Simulation summary

K2AsHF6 (P1) by r²SCAN -> valence-band separation Ev1 − Ev2 1.57 eV
Al1 I1 Mg1 O6 (P-31c, trigonal) by r²SCAN -> valence-band separation Ev1 − Ev2 0.00 eV
Sillén-type BaBiO2Br (Cmcm) by r²SCAN -> valence-band separation Ev1 − Ev2 0.48 eV
As2 Au1 Cu1 Na4 (C2/m, monoclinic) by r²SCAN -> valence-band separation Ev1 − Ev2 0.12 eV
Cd2ZrSnO6 (R3) by r²SCAN -> valence-band separation Ev1 − Ev2 0.00 eV
Bi1 O8 Ta1 Ti2 (C2/m, monoclinic) by r²SCAN -> valence-band separation Ev1 − Ev2 0.79 eV
Ba1 Ho2 O5 Zn1 (Pnma, orthorhombic) by r²SCAN -> valence-band separation Ev1 − Ev2 0.00 eV
C9H9BrCuN5 (P-1, triclinic) by r2SCAN+rVV10 -> valence-band separation Ev1 − Ev2 0.12 eV